DFT results

Compound; Symmetry; System; Theory; Remark; Result; measured
YNi2GeP; I4mm; -; DFT-r2SCAN; -; magnetization M 0.00 μ_B/atom; -
orthorhombic La-Pt-In compound LaPtIn₂; Cmcm, #63; -; DFT-r2SCAN; -; "ρ 9.38 g cm⁻³; E_hull (compound itself excluded from the hull) 33 meV per atom; cohesive energy per atom 4.47 eV/atom; Fermi-level density of states 0.55 per eV per atom"; -
4H-silicon carbide; -; -1% equibiaxial strain in (0001); HSE06@PBE; -; theoretical direct band gap 4.383 eV; unstrained SiC (3C, F-43m): smallest direct gap = 6.0 eV (298 K)
hexagonal U₂Co₃Si (uranium cobalt silicide); P6₃/mmc, #194; -; DFT-r2SCAN; -; bulk modulus K 185 GPa; -
ZrNBr; Pmmn; -; r²SCAN, of the electrons alone, at long wavelengths; -; "birefringence magnitude 0.504; optical refractive index 2.296"; -
trigonal NaAuBe₂As₂ (sodium gold beryllium arsenide); P3̄m1, #164; -; HSEsol; -; volume per atom 16.9 A^3/atom; -
tetragonal CsLiMn₂Sb₂ (cesium lithium manganese antimonide); P4mm, #99; -; r²SCAN+rVV10; -; formation energy per atom -0.49 eV/atom; -
orthorhombic ZrScCo₄Si₄ (zirconium scandium cobalt silicide); Cmmm, #65; -; DFT (LDA); -; formation energy per atom -0.91 eV/atom; -
L12 YPt₃; Pm3̄m, #221; +2% equibiaxial strain in (001); PET-OMAD-S (machine-learned potential); without LO-TO splitting; highest Γ-point phonon frequency 197 1/cm; -
rhombohedral NaPCO; R3m, #160; -; DFT-PBEsol; -; mh* (harmonic average over directions) 1.246 m₀; -
rhombohedral CoMnO₃ (cobalt manganese oxide); R3̄, #148; -; SCAN; -; maximum spin magnetic moment on a single atom 2.560 μB; -
hexagonal MoNiP₂ (molybdenum nickel phosphide); P6₃/mmc, #194; -; DFT-r2SCAN; -; r2SCAN electron-phonon resistivity at 300 K in the lowest-resistivity direction 21.55 μΩ cm; -
hexagonal beryllium; P6₃/mmc, #194; uniaxially strained by -1.2% along [0001]; DFT-PBEsol; -; "unit cell dimension a 2.254 Å; unit cell dimension c 3.521 Å; ρ 1.933 g cm⁻³; mean distance to the closest neighbouring atom 2.189 Å; d_min(Be–first shell) 2.189 Å; longest Be bond length in the first coordination shell 2.254 Å"; "unstrained Be (hexagonal, P63/mmc): a = 2.29 Å; unstrained Be (α, P63/mmc): density = 1.85 g/cm³"
scheelite-type lutetium arsenate; -; -; DFT-r2SCAN; -; "mh* along the heaviest direction 10.24 m₀; energy separation between the highest and second-highest valence bands at the VBM k-point 0.00 eV; smallest splitting between the lowest and next conduction bands near the conduction band minimum 1.97 eV; closest approach in energy of the top valence band to the next lower band around the VBM 0.00 eV"; -
cubic Zn₄SeS₃; P4̄3m, #215; -; DFT-PBEsol; -; volume per atom 20.0 A^3/atom; -
Ag(100)|NiO|MgO at −0.5% strain; -; -; PBE+U; -; "electron work function 3.03 eV; ordering energy E_ord 63.7 meV; in-plane stress of the film -0.871 N/m; work per unit area to separate the interface into two free surfaces 0.438 J/m²"; -